We ran r2SCAN on CaGeHNi (space group #129) and found that its EFG Vzz (Ca) is 0.52 ×10²¹ V/m², its Ca-site field-gradient asymmetry parameter is 0.00, its size of the Ca NMR quadrupolar coupling CQ is 0.513 MHz, its highest NQR transition frequency for Ca is 0.110 MHz, its EFG Vzz (Ni) is 0.48 ×10²¹ V/m² and its Ni-site field-gradient asymmetry parameter is 0.00. We ran r2SCAN on the Sc-Hf-Zr-Al compound ScHfZrAl (space group #47) and found that its EFG Vzz (Sc) is 0.26 ×10²¹ V/m², its Sc-site field-gradient asymmetry parameter is 0.47, its size of the Sc NMR quadrupolar coupling CQ is 1.38 MHz, its highest NQR transition frequency for Sc is 0.288 MHz, its EFG Vzz (Hf) is -5.82 ×10²¹ V/m² and its Hf-site field-gradient asymmetry parameter is 0.23. We ran r²SCAN+rVV10 on CsCmSiS4 (space group Pnma) and found that its EFG Vzz (Cs) is 6.70 ×10²¹ V/m², its Cs-site field-gradient asymmetry parameter is 0.02, its size of the Cs NMR quadrupolar coupling CQ is 0.556 MHz, its highest NQR transition frequency for Cs is 0.119 MHz, its EFG Vzz (Si) is -1.11 ×10²¹ V/m² and its Si-site field-gradient asymmetry parameter is 0.33. When CrB (chromium boride) (space group #62) is calculated with r2SCAN, the EFG Vzz (Cr) is 1.33 ×10²¹ V/m², the Cr-site field-gradient asymmetry parameter is 0.69, the size of the Cr NMR quadrupolar coupling CQ is 4.84 MHz, the highest NQR transition frequency for Cr is 2.60 MHz, the EFG Vzz (B) is 0.12 ×10²¹ V/m² and the B-site field-gradient asymmetry parameter is 0.56.